* In₂TiV₃ [Amm2]: DFT (PBEsol) unit cell volume 193.0 Å³, number of formula units Z 2
* TaAu3 [P-6m2]: SCAN unit cell volume (Z = 1) 68.76 Å³